Calculated properties

1. stannite-type CdCu$_2$Se$_4$Sn: r2SCAN volume of the conventional unit cell (Z = 2) 392.5 Å³
2. Ti2Mo2In (I4/mmm): r2SCAN volume of the conventional unit cell 170.0 Å³, number of formula units Z 2, volume per atom 17.00 Å³
3. tetragonal AuIn$_4$Ni (P4/mmm, no. 123): r2SCAN volume of the conventional unit cell (Z = 1) 128.9 Å³, volume per atom 21.49 Å³
4. cubic AgAuBaSr (F-43m, no. 216): HSE06 volume of the conventional unit cell (Z = 4) 505.3 Å³, volume per atom 31.58 Å³
5. Li2ZnSiO4 (Pc): PBE volume of the conventional unit cell (16 atoms) 169.1 Å³
6. La2Ni4AuSb3 (P-4m2): r2SCAN volume of the conventional unit cell (10 atoms) 197.4 Å³
7. rhombohedral Co$_3$Ge$_2$Ti$_2$ (R3m, no. 160): r2SCAN volume of the conventional unit cell (hexagonal axes) 275.7 Å³, number of formula units Z 3
8. InP: PET-OMAD-S (machine-learned potential) volume of the conventional unit cell 203.4 Å³, number of atoms in the cell 8
9. monoclinic Fe$_2$Ni$_3$Pd$_2$ (C2/m, no. 12): EAM (force field) volume of the conventional unit cell 173.6 Å³, number of formula units Z 2
10. MgO (F-43m): r2SCAN volume of the conventional unit cell 94.66 Å³, number of atoms in the cell 8
11. monoclinic AgGaSe$_2$ (Cm, no. 8): PET-OMat-S (machine-learned potential) volume of the conventional unit cell 212.3 Å³, number of atoms in the cell 8, volume per atom 26.54 Å³
12. rhombohedral Cu$_{15}$Li$_2$Pr$_2$ (R-3m, no. 166): r2SCAN volume of the conventional unit cell (hexagonal axes, 57 atoms) 800.3 Å³, volume per atom 14.04 Å³